Calculated properties

We ran HSE06 hybrid DFT on TiVO3 (R-3) and found that its mean linear thermal expansivity at T = 300 K from fully quasi-harmonic HSE06 phonons is 6.6 10⁻⁶/K and its fraction of the positive expansion contribution compensated by NTE modes (mode Grüneisen parameter γi < 0) at 300 K, calculated with HSE06 is 0.00 %.